Rh<sub>7</sub>Mo (space group Fm-3m); r²SCAN; energy above hull: 56 meV/atom; cohesive energy: 5.56 eV/atom; states at Fermi level: 1.01 per eV per atom; unenhanced Sommerfeld coefficient: 19.12 mJ/(mol K²); density: 12.2 g/cm³
InZn<sub>4</sub>Ba<sub>2</sub>Si<sub>3</sub> (space group P-4m2); r²SCAN; energy above hull: 42 meV/atom; cohesive energy: 2.97 eV/atom; states at Fermi level: 0.21 per eV per atom; unenhanced Sommerfeld coefficient: 5.0 mJ/(mol K²); density: 5.65 g/cm³
Zn<sub>2</sub>Sr<sub>3</sub>Ge<sub>3</sub> (space group Cmcm); r²SCAN; energy above hull: 79 meV/atom; cohesive energy: 3.07 eV/atom; states at Fermi level: 0.04 per eV per atom; unenhanced Sommerfeld coefficient: 0.80 mJ/(mol K²); density: 5.23 g/cm³
UCe<sub>2</sub>Sr<sub>3</sub>N<sub>6</sub> (space group C2/m); r²SCAN; energy above hull: 0.0 meV/atom; cohesive energy: 5.41 eV/atom; states at Fermi level: 0.66 per eV per atom; unenhanced Sommerfeld coefficient: 18.5 mJ/(mol K²); density: 7.03 g/cm³; formation energy with spin-orbit coupling: -1.467 eV/atom
Rh<sub>8</sub>Sr<sub>3</sub>B<sub>6</sub> (space group Fmmm); r²SCAN; energy above hull: 0.0 meV/atom; cohesive energy: 5.69 eV/atom; states at Fermi level: 0.27 per eV per atom; unenhanced Sommerfeld coefficient: 11.1 mJ/(mol K²); density: 8.05 g/cm³
TiNi<sub>2</sub>Na<sub>2</sub>S<sub>4</sub> (space group C2/m); r²SCAN; energy above hull: 30 meV/atom; cohesive energy: 4.20 eV/atom; states at Fermi level: 0.38 per eV per atom; unenhanced Sommerfeld coefficient: 8.10 mJ/(mol K²); density: 3.71 g/cm³
MnCu5Al6 (space group Immm); r²SCAN; energy above hull: 33 meV/atom; cohesive energy: 3.91 eV/atom; states at Fermi level: 0.22 per eV per atom; unenhanced Sommerfeld coefficient: 6.1 mJ/(mol K²); density: 5.72 g/cm³
Pd<sub>12</sub>Ba<sub>2</sub>P<sub>7</sub> (space group P-3); r²SCAN; energy above hull: 64 meV/atom; cohesive energy: 4.31 eV/atom; states at Fermi level: 0.59 per eV per atom; unenhanced Sommerfeld coefficient: 29.0 mJ/(mol K²); density: 8.39 g/cm³
Hf3RhIr2Al3 (space group P-62m); r²SCAN; energy above hull: 1 meV/atom; cohesive energy: 6.49 eV/atom; states at Fermi level: 0.45 per eV per atom; unenhanced Sommerfeld coefficient: 9.45 mJ/(mol K²); density: 12.05 g/cm³; formation energy with spin-orbit coupling: -0.985 eV/atom
PtMg<sub>2</sub>Ag<sub>3</sub>O<sub>6</sub> (space group C2/m); r²SCAN; energy above hull: 0.0 meV/atom; cohesive energy: 4.18 eV/atom; states at Fermi level: 0.58 per eV per atom; unenhanced Sommerfeld coefficient: 16.6 mJ/(mol K²); density: 7.35 g/cm³; formation energy with spin-orbit coupling: -1.297 eV/atom
PdMgP (space group P2<sub>1</sub>/m); r²SCAN; energy above hull: 53 meV/atom; cohesive energy: 3.72 eV/atom; states at Fermi level: 0.42 per eV per atom; unenhanced Sommerfeld coefficient: 2.97 mJ/(mol K²); density: 5.71 g/cm³
CoPtCu (space group Pmmn); r²SCAN; energy above hull: 61 meV/atom; cohesive energy: 4.85 eV/atom; states at Fermi level: 0.63 per eV per atom; unenhanced Sommerfeld coefficient: 4.47 mJ/(mol K²); density: 13.79 g/cm³; formation energy with spin-orbit coupling: -0.079 eV/atom